r2SCAN+rVV10 run on BInSe5Sn (P3, #143) finished: unit cell volume = 1142 Å³, number of formula units Z = 6, volume per atom = 23.79 Å³
DFT-r2SCAN run on Bi24Pb3S4Se12Te12Th (Cm, #8) finished: volume of the unit cell = 3699 Å³, number of formula units Z = 2, volume per atom = 33.03 Å³
MACE-MPA-0 (machine-learned potential) run on CGe2Si (P-4m2, #115) (remark: doubtful: it relaxed to a cell whose proportions differ from the given one's by over 8%) finished: unit-cell volume = 63.94 Å³, number of formula units Z = 1
DFT-PBEsol run on C15 ZrZn2 (Fd-3m) finished: unit cell volume (Z = 8) = 385.6 Å³
DFT-r2SCAN run on Ba5Nb3O13 (P63/m, #176) finished: volume of the unit cell = 809.8 Å³, number of atoms in the cell = 42
DFT-HSE06 run on NbNi4 (R-3m) (remark: doubtful: the cell isn't fully relaxed) finished: unit cell volume (hexagonal axes) = 190.2 Å³, number of formula units Z = 3
DFT (LDA) run on LiAlS2 (P-3m1) finished: unit cell volume = 60.34 Å³, number of atoms in the cell = 4
DFT-r2SCAN run on OSiY (R-3m, #166) finished: conventional cell volume (hexagonal axes) = 309.7 Å³, number of formula units Z = 6, volume per atom = 17.20 Å³
SevenNet-l3i5+D3(BJ) (machine-learned potential) run on BaO6PbTi2 (Imm2, #44) finished: unit cell volume = 256.9 Å³, number of formula units Z = 2, volume per atom = 12.85 Å³
DFT-PBEsol run on wurtzite GeSi finished: unit-cell volume = 85.66 Å³, number of formula units Z = 2
DFT-PBE run on AlMnRu6 (P4/mmm, #123) finished: cell volume V (8 atoms) = 109.7 Å³
DFT-r2SCAN run on CaGa2S4 (I422, #97) finished: conventional cell volume (14 atoms) = 310.1 Å³
DFT-PBE run on Ni2B (I4/mcm) finished: unit cell volume (Z = 4) = 105.6 Å³
SOGGA11 run on Pd3Sb2Sn3 (R-3m, #166) (remark: doubtful: it relaxed to a cell whose proportions differ from the given one's by over 8%) finished: unit cell volume (hexagonal axes) = 543.6 Å³, number of formula units Z = 3
DFT-PBE run on Br3CaCs (P63/mmc, #194) finished: volume of the unit cell (Z = 2) = 400.2 Å³
optB88-vdW run on MoS4Ta (Pm, #6) finished: unit cell volume = 113.9 Å³, number of atoms in the cell = 6
r2SCAN+rVV10 run on Br6Rb2Zr (Fm-3m, #225) finished: unit-cell volume = 1190 Å³, number of formula units Z = 4
MACE-MPA-0 (machine-learned potential) run on BaInPtZn (R3m, #160) finished: unit cell volume (hexagonal axes, Z = 3) = 325.6 Å³
AM05 run on HfTiCu4In2 (P4/mmm) finished: unit cell volume = 121.5 Å³, number of formula units Z = 1, volume per atom = 15.18 Å³
DFT-PBEsol run on H6Rb2Si (Fm-3m, #225) finished: unit cell volume (Z = 4) = 510.7 Å³
DFT (LDA) run on Ge3LuPt (I4mm, #107) finished: cell volume = 183.8 Å³, number of formula units Z = 2, volume per atom = 18.38 Å³
DFT-PBEsol run on BiInZr4 (Cmmm, #65) finished: cell volume V = 267.8 Å³, number of formula units Z = 2
DFT-PBEsol run on Sr2TiSnO6 (Fm-3m) finished: unit cell volume (Z = 4) = 503.5 Å³
DFT-r2SCAN run on Al4GaPSb4 (R3m, #160) finished: cell volume V (hexagonal axes) = 824.7 Å³, number of atoms in the cell = 30
DFT-PBEsol run on CaN2 (I4/mmm, #139) finished: cell volume V (Z = 2) = 74.34 Å³, volume per atom = 12.39 Å³
DFT (LDA) run on B2C2MnRh3 (P-6m2, #187) finished: unit cell volume (Z = 1) = 74.31 Å³
rSCAN run on GaBP2 (P-4m2) finished: unit-cell volume (Z = 1) = 62.41 Å³
HSEsol+SOC run on Pb3MgO (Pm-3m) finished: unit-cell volume = 120.1 Å³, number of formula units Z = 1
DFT-PBEsol run on Co8BC3 (C2/m) (remark: doubtful: it relaxed to a cell whose proportions differ from the given one's by over 8%) finished: volume of the unit cell (24 atoms) = 213.0 Å³, volume per atom = 8.876 Å³
DFT-PBEsol run on InAlSb2 (P-4m2) finished: volume of the conventional unit cell = 254.9 Å³, number of formula units Z = 2
optB88-vdW run on Ba3HfTi2P6 (C2/m) finished: unit cell volume (24 atoms) = 566.2 Å³, volume per atom = 23.59 Å³
GFN1-xTB (tight binding) run on ordered In0.25Ga0.75P (Cm, #8) finished: unit cell volume (16 atoms) = 370.2 Å³